First-principles data

r²SCAN run on Ba9Ge4O in I4/m, no. 87, calculated at 300 K finished: phonon thermal conductivity in the a direction inside one 100 nm grain = 0.36 W/(m K), lattice thermal conductivity κL of an individual 100 nm crystallite along the b axis = 0.36 W/(m K), phonon thermal conductivity in the c direction inside one 100 nm grain = 0.60 W/(m K)
r²SCAN run on Pt2Pd2In in Immm, no. 71 finished: V/N = 16.0 Å³ per atom
WC run on FeNi in Pm-3m, no. 221, lattice fixed to that of FePd finished: calculated E_gap = 0.00 eV
r²SCAN run on amorphous Sb29Ge10Se61 (remark: a learned potential made the glass) finished: zero-frequency dielectric constant = 20.712
r²SCAN run on Y3SiN4F in P63mc finished: bulk modulus K = 160 GPa
LDA run on Zn4SSeTe2 in Cm, no. 8, uniaxial [010] strain of -3% finished: strain energy per atom = 5.657 meV/atom, uniaxial stress (tension positive) = -2.576 GPa
r²SCAN run on CaBiO2Cl in P21/m, no. 11 finished: Cl 3p PDOS per atom integrated over occupied states = 5.7, DOS-weighted average of E − E_VBM over occupied Cl 3p states = -2.00 eV
r²SCAN run on EuBi(PO4)2 in I-4m2, no. 119 finished: unsigned on-site spin magnetic moment (Eu, w/ SOC) = 5.94 μB, net spin magnetisation including spin-orbit coupling = 5.98 μB per formula unit
r²SCAN+U run on NiMoO3 in Pm, no. 6 finished: theoretical density = 6.31 g/cm^3, formation energy with respect to competing phases = 39 meV/atom, DOS at the Fermi level = 0.06 per eV per atom
r²SCAN+rVV10 run on melt-quenched amorphous Al0.84Si0.16O1.58 (remark: a learned potential made the glass) finished: mass per unit volume = 3.01 g/cm^3
MS0 run on Hf4AlCN4 in I4mm, no. 107 finished: V/N = 11.2 Å³ per atom
HSE06 run on KCuO in I4/mmm, no. 139, under biaxial strain of +3% in the (001) plane, other dimensions fixed (remark: without LO-TO splitting) finished: top zone-centre optical mode = 575 cm^-1
r²SCAN+rVV10 and r²SCAN run on NaSmTe2 in R-3m, no. 166 finished: wavenumber of the most intense infrared band = 128 cm^-1, IIR of the strongest band = 377 km/mol, total infrared intensity = 838 km/mol, maximum polar LO phonon wavenumber = 184 cm^-1
r²SCAN+rVV10 with HSE06 band edges run on Cmcm MgTi2O5(001) on C2/c Al2Ge2O7(100) finished: valence band offset ΔEv (positive if lower in Al2Ge2O7) = -0.181 eV, conduction band offset ΔEc (positive if lower in Al2Ge2O7) = -1.39 eV
r²SCAN run on AlN in P63mc, C migration by the vacancy mechanism, wurtzite, on N's site, paired with a vacancy of N, charge +2 finished: ΔEm for migration in the (0 0 1) plane = 3.42 eV, max. ETS over solute jumps = 2.09 eV, migration barrier ΔEm in all three dimensions (upper limit) = 3.56 eV
PBEsol run on (10-17)-oriented Ca2Pt3In surface in R-3m, no. 166 finished: E_surf = 1.21 J/m2